Calculated properties

At the r2SCAN level, RuIr2Sn7 in Fmm2 shows a ⟨V_Bader⟩(Ru) of 19.2 Å3, a ⟨V_Bader⟩(Ir) of 22.5 Å3 and a ⟨V_Bader⟩(Sn) of 20.6 Å3.
According to r2SCAN, VRh2Cu in Pmmn has a ⟨V_Bader⟩(V) of 9.1 Å3, a ⟨V_Bader⟩(Rh) of 15.9 Å3 and a ⟨V_Bader⟩(Cu) of 10.8 Å3.
At the r²SCAN+U level, NaBaFeAmO6 in F-43m shows a ⟨V_Bader⟩(Na) of 9.5 Å3, a ⟨V_Bader⟩(Ba) of 21.3 Å3, a ⟨V_Bader⟩(Fe) of 7.3 Å3, a ⟨V_Bader⟩(Am) of 13.5 Å3 and a ⟨V_Bader⟩(O) of 13.9 Å3.
According to r2SCAN, Co4Al11 in P-1 has a ⟨V_Bader⟩(Co) of 26.9 Å3 and a ⟨V_Bader⟩(Al) of 8.6 Å3.
According to r2SCAN, Na3B20 in Cmmm has a ⟨V_Bader⟩(Na) of 8.5 Å3 and a ⟨V_Bader⟩(B) of 9.6 Å3.
According to r2SCAN, Ba2Ti2Fe2As4O in I4/mmm has a ⟨V_Bader⟩(Ba) of 26.6 Å3, a ⟨V_Bader⟩(Ti) of 9.9 Å3, a ⟨V_Bader⟩(Fe) of 13.4 Å3, a ⟨V_Bader⟩(As) of 28.8 Å3 and a ⟨V_Bader⟩(O) of 12.2 Å3.
According to r2SCAN, NdCrS3 in Pnma has a ⟨V_Bader⟩(Nd) of 17.9 Å3, a ⟨V_Bader⟩(Cr) of 9.7 Å3 and a ⟨V_Bader⟩(S) of 22.8 Å3.
According to r2SCAN, LaMgCu in P-62m has a ⟨V_Bader⟩(La) of 26.3 Å3, a ⟨V_Bader⟩(Mg) of 10.9 Å3 and a ⟨V_Bader⟩(Cu) of 34.4 Å3.
According to r2SCAN, ordered AgTe0.5S0.5 in P21 has a ⟨V_Bader⟩(Ag) of 21.8 Å3, a ⟨V_Bader⟩(Te) of 30.5 Å3 and a ⟨V_Bader⟩(S) of 24.0 Å3.
At the r2SCAN level, Cr3Si-type Mo3Si shows a ⟨V_Bader⟩(Mo) of 14.6 Å3 and a ⟨V_Bader⟩(Si) of 14.6 Å3.
At the r²SCAN+rVV10 level, C17H14BrMnN2O4S in P-1 shows a ⟨V_Bader⟩(N) of 11.7 Å3, a ⟨V_Bader⟩(H) of 6.4 Å3, a ⟨V_Bader⟩(Mn) of 8.3 Å3, a ⟨V_Bader⟩(C) of 10.2 Å3, a ⟨V_Bader⟩(O) of 18.7 Å3 and a ⟨V_Bader⟩(S) of 25.3 Å3.
At the r2SCAN level, Hf6BAs2 in P-62m shows a ⟨V_Bader⟩(Hf) of 16.5 Å3, a ⟨V_Bader⟩(B) of 15.3 Å3 and a ⟨V_Bader⟩(As) of 23.3 Å3.
According to r2SCAN, VPt12Ga3 in P4/mmm has a ⟨V_Bader⟩(V) of 8.9 Å3, a ⟨V_Bader⟩(Pt) of 16.5 Å3 and a ⟨V_Bader⟩(Ga) of 10.3 Å3.
According to r2SCAN, YCo9Al2 in P4/mbm has a ⟨V_Bader⟩(Y) of 13.9 Å3, a ⟨V_Bader⟩(Co) of 13.6 Å3 and a ⟨V_Bader⟩(Al) of 7.7 Å3.
At the r²SCAN+rVV10 level, Tl2InCl3 in Cmcm shows a ⟨V_Bader⟩(Tl) of 30.9 Å3, a ⟨V_Bader⟩(In) of 30.7 Å3 and a ⟨V_Bader⟩(Cl) of 29.8 Å3.
At the r2SCAN level, La3Ni3Ga2 in Cmcm shows a ⟨V_Bader⟩(La) of 23.8 Å3, a ⟨V_Bader⟩(Ni) of 19.0 Å3 and a ⟨V_Bader⟩(Ga) of 18.3 Å3.
At the r²SCAN+rVV10 level, C9H10N2O4 in P-1 shows a ⟨V_Bader⟩(C) of 8.9 Å3, a ⟨V_Bader⟩(H) of 5.0 Å3, a ⟨V_Bader⟩(O) of 16.2 Å3 and a ⟨V_Bader⟩(N) of 10.0 Å3.
According to r²SCAN+rVV10, Sn5(BF4)F9 in P21/c has a ⟨V_Bader⟩(Sn) of 22.9 Å3, a ⟨V_Bader⟩(B) of 1.0 Å3 and a ⟨V_Bader⟩(F) of 14.6 Å3.
At the r2SCAN level, stannite-type Cu2FeSnSe4 shows a ⟨V_Bader⟩(Cu) of 15.2 Å3, a ⟨V_Bader⟩(Fe) of 14.6 Å3, a ⟨V_Bader⟩(Sn) of 22.1 Å3 and a ⟨V_Bader⟩(Se) of 29.2 Å3.
At the r2SCAN level, Hf2Zn2C in R-3m shows a ⟨V_Bader⟩(Hf) of 14.4 Å3, a ⟨V_Bader⟩(Zn) of 19.3 Å3 and a ⟨V_Bader⟩(C) of 13.1 Å3.
According to r2SCAN, LaNi2Ge in P63/mmc has a ⟨V_Bader⟩(La) of 22.7 Å3, a ⟨V_Bader⟩(Ni) of 15.2 Å3 and a ⟨V_Bader⟩(Ge) of 19.2 Å3.
According to r²SCAN+U+rVV10, RbPbMn2Cl8 in P-3 has a ⟨V_Bader⟩(Rb) of 30.4 Å3, a ⟨V_Bader⟩(Pb) of 20.9 Å3, a ⟨V_Bader⟩(Mn) of 13.7 Å3 and a ⟨V_Bader⟩(Cl) of 32.4 Å3.
According to r2SCAN, Ca5Pd2Si in I4/mcm has a ⟨V_Bader⟩(Ca) of 16.7 Å3, a ⟨V_Bader⟩(Pd) of 36.9 Å3 and a ⟨V_Bader⟩(Si) of 52.6 Å3.
According to r2SCAN, IrB in Cmcm has a ⟨V_Bader⟩(Ir) of 17.1 Å3 and a ⟨V_Bader⟩(B) of 5.9 Å3.